DFT results

TiTaCu5Pt [Pmm2]
functional: PBEsol
conventional cell volume: 107.0 Å³
number of formula units Z: 1

InV₂C [P6₃/mmc, hexagonal]
functional: r2SCAN
conventional cell volume: 106.1 Å³
number of formula units Z: 2

RuMgP₂ [R3m, rhombohedral]
functional: PBE
conventional cell volume (hexagonal axes): 249.9 Å³
number of formula units Z: 3

RbRa3Co4O12 [Pmm2]
functional: r2SCAN+U
conventional cell volume (Z = 1): 281.6 Å³

LiClF₆ [R-3, rhombohedral]
functional: PET-MAD-S 1.6+D3(BJ) (machine-learned potential)
conventional cell volume (hexagonal axes, Z = 3): 306.6 Å³

Nb3Au [Pm-3n]
functional: B3LYP
conventional cell volume (Z = 2): 146.5 Å³

Rb2NbBr2I4 [I4/mmm]
functional: vdW-DF3-opt2
conventional cell volume (18 atoms): 666.4 Å³
volume per atom: 37.02 Å³

Nb₃HfO₈ [Immm, orthorhombic]
functional: PBEsol
conventional cell volume: 285.5 Å³
number of atoms in the cell: 24

TiGeO₄ [P-4m2, tetragonal]
functional: r2SCAN
conventional cell volume (6 atoms): 59.19 Å³

SnPd₆Ca [Fm-3m, cubic]
functional: r2SCAN
conventional cell volume (32 atoms): 524.5 Å³

Cs5InPb8 [R-3m]
functional: r2SCAN
conventional cell volume (hexagonal axes): 1887 Å³
number of atoms in the cell: 42

TaTi₂GeC₂ [P6₃/mmc, hexagonal]
functional: r2SCAN
conventional cell volume: 151.0 Å³
number of formula units Z: 2

ordered MoS₀.₅Se₁.₅ [P-6m2, hexagonal]
functional: LDA
conventional cell volume: 227.4 Å³
number of atoms in the cell: 12

BeMnO3 [R-3]
functional: r2SCAN+U
conventional cell volume (hexagonal axes, 30 atoms): 265.5 Å³

thortveitite-type Sc2Ge2O7 [C2/m]
functional: PBEsol
conventional cell volume (Z = 2): 273.2 Å³

Ti4LiCu [Cmmm]
functional: PBEsol
remark: doubtful: it relaxed to a cell whose proportions differ from the given one's by over 8%
conventional cell volume: 183.2 Å³
number of formula units Z: 2
volume per atom: 15.26 Å³

W₇Ta [P4/mmm, tetragonal]
functional: GFN1-xTB (tight binding)
conventional cell volume: 132.8 Å³
number of formula units Z: 1

Ruddlesden-Popper FeSr₂O₄
functional: r2SCAN
conventional cell volume: 182.6 Å³
number of formula units Z: 2

Ni₂CoFe [R3m, rhombohedral]
functional: MEAM (force field)
conventional cell volume (hexagonal axes): 271.3 Å³
number of formula units Z: 6

CuIrY₂ [Fm-3m, cubic]
functional: r2SCAN
conventional cell volume: 323.8 Å³
number of formula units Z: 4

BiLi₂K [R-3m, rhombohedral]
functional: PBEsol
conventional cell volume (hexagonal axes, Z = 3): 343.1 Å³

MnCoCSe [Pmn2₁, orthorhombic]
functional: MACE-MPA-0 (machine-learned potential)
conventional cell volume (8 atoms): 98.69 Å³
volume per atom: 12.34 Å³

Al₂AuPt₃Mg₄ [C2, monoclinic]
functional: HISS
conventional cell volume (Z = 2): 353.1 Å³

L10 PtNi
functional: PBE
conventional cell volume (2 atoms): 26.78 Å³

Te (tellurium) [C2/m, monoclinic]
functional: PBE+D3
conventional cell volume (6 atoms): 191.3 Å³
volume per atom: 31.89 Å³

BiCa₃PO₇ [I4mm, tetragonal]
functional: MACE-MPA-0 (machine-learned potential)
conventional cell volume (24 atoms): 348.0 Å³

ordered PdNiGe₀.₅Si₁.₅ [Pm, monoclinic]
functional: PBEsol
conventional cell volume: 108.7 Å³
number of atoms in the cell: 8

L12 triiron aluminide
functional: PBEsol
conventional cell volume: 47.19 Å³
number of atoms in the cell: 4

Y₂SiP₄O₁₅ [P2₁2₁2, orthorhombic]
functional: r2SCAN
conventional cell volume: 626.1 Å³
number of formula units Z: 2

FeSi-type RuGe
functional: r2SCAN
conventional cell volume: 114.4 Å³
number of formula units Z: 4
volume per atom: 14.30 Å³

ordered TiSi₀.₅Ge₀.₅N₂O [P1, triclinic]
functional: PBEsol
conventional cell volume (10 atoms): 147.1 Å³

CoFe₂Rh₆Zr₃ [C2/m, monoclinic]
functional: r2SCAN
remark: not the ground state; doubtful
conventional cell volume (24 atoms): 364.6 Å³
volume per atom: 15.19 Å³